Simulation summary

Cr1 F6 Zr1 (space group I4/mmm, tetragonal) / r2SCAN+U / CBM effective mass: 9.50 m_0
FrSnP (space group P63mc) / r2SCAN+rVV10 / CBM effective mass: 0.18 m_0
Fr1 P2 S7 V1 (space group C2, monoclinic) / r2SCAN+rVV10 / CBM effective mass: 9.70 m_0
As1 Ba1 O5 Pd1 (space group C2/c, monoclinic) / r2SCAN / CBM effective mass: 0.55 m_0
Sc2SSeTe (space group P21/m) / rVV10 / CBM effective mass: 0.73 m_0
Fe1 La6 S14 Sn2 (space group P3, trigonal) / r2SCAN / CBM effective mass: 10.00 m_0
Cl8 K1 Mn2 V1 (space group C2/m, monoclinic) / r2SCAN+U+rVV10 / CBM effective mass: 18.00 m_0
C24H20Br2O6 (space group P-1, triclinic) / r2SCAN+rVV10 / CBM effective mass: 4.40 m_0
Mg2HF3 (space group Amm2) / r2SCAN / CBM effective mass: 0.64 m_0
Mg2Al2S3Te2 (space group P-3m1) / LDA (VWN) / CBM effective mass: 0.33 m_0
Sr3Te4O11 (space group P-1) / r2SCAN / CBM effective mass: 1.90 m_0
Br1 H3 Pb1 (space group Cmc2_1, orthorhombic), at 2.5 GPa / HSE06+D3 / CBM effective mass: 0.30 m_0
C11H14N2OS (space group P-1, triclinic) / r2SCAN+rVV10 / CBM effective mass: 4.80 m_0
Cl10 Cs4 O1 Ru2 (space group Pbca, orthorhombic) / r2SCAN+rVV10 / CBM effective mass: 37.00 m_0
gypsum (CaSO4·2H2O) / r2SCAN+rVV10 / CBM effective mass: 0.55 m_0
Ba3ZnSi2 (space group P21/c) / r2SCAN / CBM effective mass: 2.40 m_0